Simulation summary

crystal  symmetry  theory  result
Mo5W2  I4/mmm, No. 139  r2SCAN  volume of the unit cell 220.1 Å³; number of atoms in the cell 14
ScAg2BO4  I-4, No. 82  optPBE-vdW  unit cell volume 200.5 Å³; number of formula units Z 2